Mn2Ga2Si (P-3m1) (spins ferromagnetic) was studied in r2SCAN meta-GGA, where its density of states within about 0.4 eV of the Fermi level equals 0.481 states/eV per atom, its spin polarisation near the Fermi level equals -19.35 % and its largest spin moment on one atom equals 2.393 μB.
AlB2-type titanium diboride was studied in LAK, where its density of states within about 0.4 eV of the Fermi level equals 0.129 states/eV per atom.
Within rev-vdW-DF2, Ta5MoCN5 (P3m1) is found to have a density of states within about 0.4 eV of the Fermi level of 0.247 states/eV per atom.
TiC (titanium carbide) (I4/mmm) was studied in SCAN, where its density of states within about 0.4 eV of the Fermi level equals 0.138 states/eV per atom.
Within r2SCAN meta-GGA, Sr2N2S (C2/c) is found to have a density of states within about 0.4 eV of the Fermi level of 0.589 states/eV per atom.
Within optB88-vdW, the point defect Sb_Mo (next to 3 S and 3 Se) in NbMo3S4Se4 (P-6m2) (16.7% Sb) is found to have a density of states within about 0.4 eV of the Fermi level of 0.271 states/eV per atom.
The point defect Va_Zr⁰ in YZrAs (I4/mmm) (30-atom cell) was studied in HSE06 hybrid DFT, where its density of states within about 0.4 eV of the Fermi level equals 0.669 states/eV per atom.
The point defect Cu_Ag (next to 2 Ag, 6 Al, 2 Mo and 2 Nb) in NbMoAg2Al4 (Pmm2) (1 in 8) was studied in optPBE-vdW, where its density of states within about 0.4 eV of the Fermi level equals 0.660 states/eV per atom.
Ta4CrFe3 (I4/mmm) (I4/mmm order with 50% unlike pairs) was studied in DFT (PBEsol), where its density of states within about 0.4 eV of the Fermi level equals 0.786 states/eV per atom, its spin polarisation near the Fermi level equals 35.76 %, its largest spin moment on one atom equals 1.042 μB and its energy relative to the P4/mmm order equals -5.184 meV/atom.
YInIr2O7 (Imma) was studied in r2SCAN meta-GGA, where its density of states within about 0.4 eV of the Fermi level equals 0.424 states/eV per atom, its shear modulus (Hill average) equals 99.70 GPa, its Young's modulus (Hill average) equals 259.6 GPa, its Poisson's ratio (Hill average) equals 0.302, its longitudinal speed of sound in a polycrystal equals 6.214 km/s and its transverse speed of sound in a polycrystal equals 3.312 km/s.
Within MS-PBEl, the point defect Ni_Co (6-fold site) in Hf4Co7Ge6 (Im-3m) (14.3% Ni) is found to have a density of states within about 0.4 eV of the Fermi level of 0.564 states/eV per atom.
Rh2Pt2Ni3Al7 (P4/mmm) was studied in r2SCAN+rVV10, where its density of states within about 0.4 eV of the Fermi level equals 0.352 states/eV per atom.